[r2SCAN+U+rVV10] monoclinic NaTiBr4 (space group P2/m): Ti 3d orbital occupancy per atom = 2.4, Ti 3d-band center vs. VBM (occupied states) = -1.86 eV, Br 4p orbital occupancy per atom = 5.5, Br 4p-band center vs. VBM (occupied states) = -2.24 eV
[r2SCAN meta-GGA] K2LiAg3V2O8 (space group P-4), -2% biaxial strain in the (001) plane: me* = 0.87 m_e
[r2SCAN meta-GGA] orthorhombic CaMg2ZnF8 (space group Cmmm), at 600 K: wavenumber below which modes carry 50% of the heat in a polycrystal with 100 nm grains = 99 cm⁻¹, wavenumber below which modes carry 90% of the heat in a polycrystal with 100 nm grains = 285 cm⁻¹
[r2SCAN meta-GGA] rhombohedral Rh2IrPd (space group R-3m): intraband plasma frequency = 7.56 eV, Fermi velocity vF (rms) = 5.10 ×10⁵ m/s, product of resistivity and mean free path = 4.89 ×10⁻¹⁶ Ω m², plasma frequency along the direction where it is lowest = 6.64 eV, ωp,max = 7.99 eV, product of resistivity and electron mean free path along the most favourable axis = 4.47 ×10⁻¹⁶ Ω m²
[r2SCAN+rVV10] Im-3m W(110) on R-3m Sb(0001), fit 2: work of separation = 1.82 J m-2, shortest interfacial contact distance = 2.66 Å, ΔΦ (W relative to Sb) = 0.792 eV
[r2SCAN meta-GGA] cubic K6MgH8 (space group Fm-3m): convex hull distance ΔE_hull = 43 meV per atom, crystal binding energy relative to isolated atoms = 1.98 eV/atom, calculated density = 1.40 g/cm3
[DFT (PBEsol)] rhombohedral Ti3NbC2 (space group R-3m): lowest zone-center optical phonon frequency (negative if imaginary) = 179.0 cm⁻¹, phonon resistivity ρph perpendicular to c at room temperature = 30.40 uOhm cm, phonon contribution to the c-axis resistivity at room temperature = 38.79 uOhm cm, dimensionless electron–phonon coupling λel-ph = 0.489, electron mean free path (EMFP) at room temperature = 3.860 nm
[vdW-DF-cx] rhombohedral CdAg4As2 (space group R-3m) (remark: doubtful: it includes the strain energy of another functional's geometry): heat of formation = 0.09 eV/atom